DFT (LDA) gives Ca2ScNbO6 (R3) a unit cell volume (hexagonal axes) of 358.5 Å³ and a number of atoms in the cell of 30.

DFT-PBEsol gives IrPb (P6_3/mmc) a unit cell volume (Z = 2) of 82.35 Å³.

SevenNet-0 (machine-learned potential) gives CaPbF6 (R-3) (remark: doubtful: it relaxed to a cell whose proportions differ from the given one's by over 8%) a unit cell volume (hexagonal axes) of 460.3 Å³, a number of atoms in the cell of 24 and a volume per atom of 19.18 Å³.

rev-vdW-DF2 predicts that ZrSn2Te6 (P-3m1) has a unit cell volume of 281.6 Å³ and a number of formula units Z of 1.

PET-OMAD-S+D3(BJ) (machine-learned potential) gives Sc2Y2AlN5 (R3m) a unit cell volume (hexagonal axes) of 345.7 Å³ and a number of formula units Z of 3.

DFT-r2SCAN predicts that GaAsS3Se (P1) has a unit cell volume (Z = 1) of 151.4 Å³.

rVV10 gives Ca3CdF4Cl4 (Pm) a unit cell volume (Z = 1) of 242.3 Å³.

r2SCAN+rVV10 predicts that MgCN2 (R-3m) has a unit cell volume (hexagonal axes, Z = 3) of 129.1 Å³.

MACE-MPA-0 (machine-learned potential) gives Pt2GeSi (Pmn2_1) a unit cell volume of 127.7 Å³ and a number of formula units Z of 2.

PET-OMat-S (machine-learned potential) predicts that Pr2CuO4 (I4/mmm) has a unit cell volume of 199.1 Å³ and a number of formula units Z of 2.

r2SCAN+D3(BJ) predicts that ScBr2Cl (Pm) has a unit cell volume of 241.4 Å³ and a number of atoms in the cell of 8.

DFT-r2SCAN gives CrMn2Si (Fm-3m) a unit cell volume (16 atoms) of 170.7 Å³.

DFT-r2SCAN predicts that CaZrP2 (R-3m) has a unit cell volume (hexagonal axes) of 255.4 Å³, a number of atoms in the cell of 12 and a volume per atom of 21.28 Å³.

DFT-r2SCAN gives VW3C4 (P6_3/mmc) a unit cell volume of 160.3 Å³ and a number of formula units Z of 2.

DFT (LDA) gives Hf3NbNi2 (Fmm2) a unit cell volume of 388.0 Å³, a number of atoms in the cell of 24 and a volume per atom of 16.16 Å³.

DFT-r2SCAN gives ScV2O4 (Cmmm) a unit cell volume (Z = 2) of 149.9 Å³.

PET-OMAD-S (machine-learned potential) predicts that ZrPtSn2S8 (C2/m) has a unit cell volume (24 atoms) of 530.6 Å³.

DFT-PBEsol gives Si2GeSn (Pmm2) a unit cell volume of 190.7 Å³ and a number of formula units Z of 2.

PET-OMAD-S (machine-learned potential) gives SrLaNaSTe2 (Cmcm) a unit cell volume (24 atoms) of 716.5 Å³ and a volume per atom of 29.86 Å³.

rVV10 predicts that Hf2ZrS2Se2Te2 (C2) has a unit cell volume of 494.5 Å³ and a number of formula units Z of 2.

MACE-MPA-0 (machine-learned potential) predicts that Ni3Al2Sn (P-3m1) has a unit cell volume (Z = 1) of 79.73 Å³ and a volume per atom of 13.29 Å³.

DFT (LDA) gives SrLaAgIn (F-43m) a unit cell volume (16 atoms) of 446.4 Å³.

DFT (LDA) predicts that gamma′-TaCo3 has a unit cell volume (4 atoms) of 45.10 Å³ and a volume per atom of 11.28 Å³.

DFT-r2SCAN predicts that PuNi5 (P6/mmm) (remark: doubtful) has a unit cell volume of 80.07 Å³ and a number of formula units Z of 1.